Simulation summary

trigonal Rh9Ti2V in P-3m1 by optB88-vdW (remark: doubtful: it includes the strain energy of another functional's geometry) => mixing energy relative to TiRh3 and VRh3 in the Pm-3m structure -6.193 meV atom⁻¹